formula	space group	functional	result
LiN	No. 71	r2SCAN	unscreened free-carrier plasma energy ħω_p 3.83 eV; smallest eigenvalue of the unscreened plasma frequency tensor 2.16 eV; ħω of the lowest plasmon 4.13 eV; onset of interband transitions 0.63 eV; width of the transparency window above the plasmon 1.67 eV; −ε_1/ε_2 at 633 nm 0.58
Ag3TeSe2	P21/m	r2SCAN+rVV10	unscreened free-carrier plasma energy ħω_p 2.49 eV; smallest eigenvalue of the unscreened plasma frequency tensor 1.36 eV; ħω of the lowest plasmon 13.17 eV; solar absorptance of an opaque sample 59 %; spectral extent of optical hyperbolicity 0.00 eV
AlSr2Ge	No. 11	r2SCAN	unscreened free-carrier plasma energy ħω_p 2.06 eV; smallest eigenvalue of the unscreened plasma frequency tensor 1.30 eV; ħω of the lowest plasmon 11.49 eV; solar absorptance of an opaque sample 59 %; fraction of daylight transmitted by a 10-nm-thick film 32 %; spectral extent of optical hyperbolicity 0.10 eV
CaAu3Ga2	P63/mmc	r2SCAN	unscreened free-carrier plasma energy ħω_p 6.27 eV; smallest eigenvalue of the unscreened plasma frequency tensor 5.25 eV; ħω of the lowest plasmon 11.70 eV; −ε_1/ε_2 at 633 nm 0.52; solar absorptance of an opaque sample 29 %; fraction of daylight transmitted by a 10-nm-thick film 22 %
RhLaCa2Ba	No. 123	r2SCAN	unscreened free-carrier plasma energy ħω_p 2.54 eV; smallest eigenvalue of the unscreened plasma frequency tensor 2.47 eV; ħω of the lowest plasmon 9.28 eV; −ε_1/ε_2 at 633 nm 0.12; solar absorptance of an opaque sample 47 %; fraction of daylight transmitted by a 10-nm-thick film 37 %